Calculated properties

## tantalum disulfide in #186
r²SCAN, for the best-conducting or the mean polarisation results
ħω at interband Im ε = 1 (best-conducting or mean polarization): 1.92 eV
lowest plasmon resonance energy (max-conductivity or avg. polarization): 1.14 eV